Within HSE06 hybrid DFT, a disordered solid solution of HfxZr1−xO2 (x = 0.25) (Pbca) is found to have a conduction band edge near k = (0.37, 0, 0) relative to the VBM of 5.49 eV.
trigonal MgPdTeO6 (P-31c) was studied in r2SCAN meta-GGA, where its volume per atom equals 11 Å³ per atom.
Within DFT (PBEsol), rhombohedral Mg3Zn4O7 (R3m) (+3% (0001) biaxial strain, out-of-plane dimension fixed) is found to have a strain energy Es of 19.81 meV atom⁻¹ and a mean in-plane normal stress in the tension-positive convention of 8.419 GPa.
Within r2SCAN with HSE06 band edges, crystalline Ag3Ti in contact with a-HfO2 (remark: a learned potential made the glass; doubtful) is found to have a barrier height ΦBp of 4.203 eV.
cubic HfZrCoIr (F-43m) was studied in r2SCAN meta-GGA, where its bare conduction-electron plasma energy Ep equals 4.06 eV, its lowest plasmon excitation energy equals 14.98 eV, its solar-weighted absorptance of an optically thick sample equals 49 %, its T_vis of a 10 nm film equals 29 % and its interband ε2 averaged over 800–2500 nm equals 29.
Within r2SCAN+U, monoclinic KCr(C2O4)2·2H2O (C2/m) is found to have a magnitude of CQ(Cr) of 8.34 MHz, a highest zero-field quadrupole resonance frequency of the Cr nuclei of 4.21 MHz, an electric field gradient Vzz at H of 2.96 ×10²¹ V/m², a ηQ(H) of 0.14, a magnitude of CQ(H) of 0.205 MHz and a highest zero-field quadrupole resonance frequency of the H nuclei of 0.161 MHz.
rhombohedral NaAlTa(PO4)3 (R3c) was studied in r2SCAN meta-GGA, where its calculated Eg (direct) equals 3.98 eV and its calculated band gap including spin-orbit coupling equals 3.90 eV.
Within r2SCAN shifted to the HSE06 gap, hexagonal LiAcOsH6 (P-6m2) is found to have a refractive index perpendicular to the c axis at 589 nm of 2.69 and a nc(589 nm) of 2.59.
trigonal ZrTiNb2N4 (P3m1) was studied in PET-OMat-S (machine-learned potential), where its B0 equals 277 GPa.
monoclinic TlZrS2F (P21/m) was studied in r2SCAN shifted to the HSE06 gap, where its calculated energy difference ΔE (absorption onset minus band gap) equals 0.43 eV, its direct-transition absorption onset at α = 10 × 10⁴ cm⁻¹ equals 2.81 eV, its 589 nm absorption coefficient due to k-conserving transitions equals 0.21 per μm and its ideal solar conversion efficiency of a 0.5 micron thick PV cell without phonon-assisted absorption equals 13.8 %.
Within r2SCAN meta-GGA, tetragonal ZrCr2Al4 (I4/mmm) is found to have an interband ε2 at 0.5 eV of 58, an interband ε2 at 0.75 eV of 39, an interband ε2 at 1 eV of 28, an interband ε2 at 1.25 eV of 25, an interband ε2 at 1.5 eV of 25 and an interband ε2 at 2 eV of 22.
monoclinic MgPSeS2 (C2/m) (for T = 600 K) was studied in r2SCAN+rVV10, where its median velocity of phonons carrying heat along the worst-conducting direction equals 1.8 km/s and its median relaxation time of heat-carrying phonons along the lowest-κ direction equals 16 ps.